Simulation summary

| crystal | symmetry | method | result |
|---|---|---|---|
| In4AuPdEu2 | Amm2, orthorhombic | r²SCAN | mean Bader charge (Eu) 1.28 e; mean Bader charge (Pd) -1.07 e; mean Bader charge (Au) -1.31 e; mean Bader charge (In) -0.05 e |
| Ca2TaVO6 | P21/c | r2SCAN+U | mean Bader charge (Ca) 1.60 e; mean Bader charge (Ta) 2.97 e; mean Bader charge (V) 1.98 e; mean Bader charge (O) -1.36 e |
| MnTaHf | Imma, orthorhombic | r²SCAN | mean Bader charge (Hf) 1.22 e; mean Bader charge (Ta) -0.39 e; mean Bader charge (Mn) -0.83 e |
| CaAg2SiTe4 | I222 | r2SCAN+rVV10 | mean Bader charge (Ag) 0.16 e; mean Bader charge (Ca) 1.52 e; mean Bader charge (Si) 0.87 e; mean Bader charge (Te) -0.68 e |